Calculated properties

YLiRb₂Cl₆ (Fm-3m) / r2SCAN+rVV10 / number of electrons in occupied 4p states per Rb atom 6.0 / occupied Rb 4p band centre relative to the VBM -8.63 eV / number of electrons in occupied 4d states per Y atom 1.7 / number of electrons in occupied 3p states per Cl atom 5.6 / occupied Cl 3p band centre relative to the VBM -1.21 eV
SnAg₂STe₂ (Cmc2₁) / PET-OMat-S (machine-learned potential) / formation energy from the elements -0.17 eV per atom
P63mc GaN(11-20) on Fd-3m C(100) / HSE06 (remark: this method missed its lab check) / conduction band lineup (GaN measured from C) -3.64 eV [experimental value: C on GaN: Schottky barrier for electrons = 1.24 eV (graphene contact)]
a-Sn₀.₃₇In₀.₂₇Si₀.₂₂Ga₀.₁₄O₁.₇₉₅ / r2SCAN+rVV10 (remark: a learned potential made the glass; this method failed its lab check; its conductivities tend to be low) / kAF (T = 100 K) 0.394 W/m·K / kAF (T = 150 K) 0.515 W/m·K / kAF (T = 200 K) 0.596 W/m·K / kAF (T = 250 K) 0.652 W/m·K / kAF (T = 400 K) 0.740 W/m·K / kAF (T = 500 K) 0.767 W/m·K
InRh₂Hf₂ (P4/mbm), (100) slab, 7.5-Å-thick slab / r2SCAN / calculated band gap 0.00 eV
Ga₂AlAg₃S₆ (P31c), uniaxial [11-20] strain of +1.6% / PET-OMat-S (machine-learned potential) / total energy per atom referenced to zero strain -1.100 meV/atom / tension-positive uniaxial stress -0.900 GPa
BeRb₄H₆ (Cm) / r2SCAN / electron band mass 1.40 m_e
Sc₄SbTe₃ (I4/mmm) / r2SCAN / G 36 GPa / Young's modulus of elasticity 91 GPa